When CdVO3 in #2 is calculated with rev-vdW-DF2, the cell volume (10 atoms) is 143.1 Å³ and the volume per atom is 14.31 Å³. When Hf2CGe in #44 is calculated with DFT-r2SCAN, the volume of the conventional unit cell (Z = 2) is 122.2 Å³. When tin monophosphide (SnP) in #107 is calculated with DFT-r2SCAN, the unit cell volume is 89.52 Å³ and the number of formula units Z is 2. When Pd4Ag2ZnGa in #123 is calculated with PET-MAD-S 1.6 (machine-learned potential), the unit cell volume (8 atoms) is 121.1 Å³. When AuCu3 in I4/mmm is calculated with DFT-PBEsol, the volume of the conventional unit cell (Z = 2) is 102.6 Å³. When SnS in P21/m is calculated with vdW-DF2, the cell volume V (4 atoms) is 116.9 Å³ and the volume per atom is 29.23 Å³. We ran r²SCAN+rVV10+SOC on CaAuAl4Ge2 in #166 and found that its cell volume V (hexagonal axes) is 481.2 Å³, its number of atoms in the cell is 24 and its volume per atom is 20.05 Å³. When YbSiBr6 in #1 is calculated with r²SCAN+rVV10, the conventional cell volume is 1141 Å³ and the number of atoms in the cell is 32. We ran optB86b-vdW on Rh2O3 in R-3c and found that its unit cell volume (hexagonal axes) is 319.2 Å³ and its number of atoms in the cell is 30. We ran PET-MAD-S 1.6 (machine-learned potential) on In3GaNSb3 in R3m and found that its unit cell volume (hexagonal axes, Z = 3) is 676.1 Å³. We ran r²SCAN+U on K2InPuCl6 in #14 and found that its cell volume V (20 atoms) is 646.0 Å³. When PtCu2 in Fm-3m is calculated with MACE-MPA-0 (machine-learned potential), the volume of the conventional unit cell is 199.6 Å³ and the number of formula units Z is 4. We ran DFT-r2SCAN on La2PdGa2 in #12 and found that its unit cell volume (20 atoms) is 470.6 Å³ and its volume per atom is 23.53 Å³. We ran DFT-PBE on half-Heusler VNiAs and found that its cell volume is 178.0 Å³, its number of atoms in the cell is 12 and its volume per atom is 14.84 Å³. When ScNi4Au in #216 is calculated with DFT-r2SCAN, the unit-cell volume is 309.6 Å³ and the number of formula units Z is 4. We ran DFT-r2SCAN on Mg2IrH7 in #225 and found that its conventional cell volume is 294.0 Å³ and its number of atoms in the cell is 40.